First-principles data

1. FeSnF6 (iron tin fluoride) [R-3]: r2SCAN cell volume V (hexagonal axes, 24 atoms) 329.8 Å³
2. CaHfAs2 (calcium hafnium arsenide) [R-3m]: PBEsol cell volume V (hexagonal axes) 264.0 Å³, number of atoms in the cell 12, volume per atom 22.00 Å³
3. Nb2Pt [P42/mnm]: r2SCAN cell volume V 509.7 Å³, number of atoms in the cell 30
4. Cs2Co3O6 (cesium cobalt oxide) [P1]: r2SCAN+U cell volume V 196.5 Å³, number of formula units Z 1
5. PdCuAsSeS [Cmc21]: r2SCAN cell volume V (20 atoms) 372.6 Å³, volume per atom 18.63 Å³
6. SnGe3O4 [P1]: r2SCAN+rVV10 cell volume V 131.4 Å³, number of formula units Z 1
7. β-strontium imide: r2SCAN+rVV10 cell volume V (12 atoms) 165.7 Å³
8. LiRhS2 (lithium rhodium sulfide) [P-3m1]: MACE-MPA-0 (machine-learned potential) cell volume V 64.70 Å³, number of atoms in the cell 4
9. Fe3Co [Cmmm]: EAM (force field) cell volume V (Z = 2) 92.37 Å³
10. Al2SiO4(OH)2 [Pnma]: r2SCANh cell volume V 354.2 Å³, number of formula units Z 4
11. Ca3Hg2As2P2 [Cm]: PET-OMAD-S (machine-learned potential) cell volume V (Z = 2) 399.9 Å³, volume per atom 22.22 Å³
12. pyrite-type palladium diarsenide: r2SCAN cell volume V (Z = 4) 218.9 Å³